Calculated properties

[HSE] amorphous Zr2Al2O7, F on O's site, mean over sites (remark: this method failed its lab check; a learned potential made the glass; only 1 of 6 sites gave a value): defect U_eff, charge state 0 = 0.78 eV